formula & space group & functional & remark & result & observed \\
\hline
Y2Tc2C3 & C2/m & DFT-r2SCAN & - & crystal density 6.79 g/cm3; formation energy with respect to competing phases -55 meV/atom; N(E$_{F}$) 0.36 per eV per atom & - \\
amorphous P$_{12}$Se$_{88}$ (at.%) & - & r2SCAN+rVV10 & a learned potential made the glass & mass per unit volume 4.005 g/cm3; E-modulus 12.411 GPa; average number of nearest neighbors per atom 2.123; bond length averaged over all bonds 2.330 Å; formation energy per atom 0.070 eV/atom & - \\
GaAlO3 & R3m & DFT-r2SCAN & - & crystal density 5.06 g/cm3; cohesive energy per atom 5.64 eV/atom & - \\
HgBe$_{3}$Te$_{4}$ & I-42m, tetragonal & r2SCAN+rVV10 & - & crystal density 6.09 g/cm3; formation energy with respect to competing phases 30 meV/atom; cohesive energy per atom 3.14 eV/atom & - \\
PbTaSe2 & P-6m2 & DFT-r2SCAN & - & crystal density 9.68 g/cm3; formation energy with respect to competing phases 73 meV/atom; cohesive energy per atom 4.65 eV/atom; N(E$_{F}$) 0.38 per eV per atom & - \\
amorphous ZnO–Al$_{2}$O$_{3}$–Ga$_{2}$O$_{3}$–MgO (64.6 mol% ZnO, 22.2 mol% Al$_{2}$O$_{3}$, 4.4 mol% Ga$_{2}$O$_{3}$, 8.9 mol% MgO) & - & r2SCAN+rVV10 & a learned potential made the glass & volumetric mass density 4.32 g/cm3 & - \\
FeCo$_{11}$ & P-3m1, trigonal & DFT-r2SCAN & - & crystal density 8.93 g/cm3; cohesive energy per atom 4.73 eV/atom; N(E$_{F}$) 0.59 per eV per atom & - \\
CaHf$_{2}$N$_{3}$ & C2/m, monoclinic & DFT-r2SCAN & - & crystal density 9.86 g/cm3; formation energy with respect to competing phases 20 meV/atom; cohesive energy per atom 6.70 eV/atom; N(E$_{F}$) 0.18 per eV per atom & - \\
Sr4Se3S & Pm-3m & r2SCAN+rVV10 & - & crystal density 4.34 g/cm3; formation energy with respect to competing phases 10 meV/atom; cohesive energy per atom 4.77 eV/atom & - \\
half-Heusler TiIrAs & - & DFT-r2SCAN & - & crystal density 10.16 g/cm3; average nearest-neighbor distance ⟨d$_{NN}$⟩ 2.557 Å; unit-cell edge length a 5.905 Å; avg. NN distance at the Ir site (8 neighbors) 2.557 Å & - \\
MgHfAl & Imma, orthorhombic & DFT-r2SCAN & - & crystal density 6.70 g/cm3; formation energy with respect to competing phases 174 meV/atom; cohesive energy per atom 4.03 eV/atom; N(E$_{F}$) 0.43 per eV per atom & - \\
CuAg$_{3}$In$_{2}$ & P1, triclinic & DFT-r2SCAN & - & crystal density 9.522 g/cm3; average nearest-neighbor distance ⟨d$_{NN}$⟩ 2.849 Å; unit-cell edge length a 5.044 Å; b-axis lattice constant 5.149 Å; unit cell dimension c 5.553 Å; avg. distance from Ag to its 12 NNs 2.939 Å & - \\
ordered CaGe$_{0.75}$Si$_{0.25}$ & Pm, monoclinic & DFT-r2SCAN & - & crystal density 3.46 g/cm3; formation energy with respect to competing phases 18 meV/atom; cohesive energy per atom 3.78 eV/atom; N(E$_{F}$) 0.33 per eV per atom & - \\
amorphous Si70W15Zr15 oxide & - & r2SCAN+rVV10 & a learned potential made the glass & mass per unit volume 3.465 g/cm3; E-modulus 67.327 GPa; average cation coordination 4.368; bond length averaged over all bonds 1.739 Å; formation energy per atom -2.895 eV/atom & - \\
La$_{5}$CoPb$_{3}$ & P6$_{3}$/mcm, hexagonal & DFT-r2SCAN & - & crystal density 7.88 g/cm3 & - \\
alpha-PbCl2-type manganese difluoride & - & r2SCAN+U & - & crystal density 4.78 g/cm3; formation energy with respect to competing phases 57 meV/atom & MnF2 (tetragonal, P42/mnm): density = 3980 kg/m³ (298 K) \\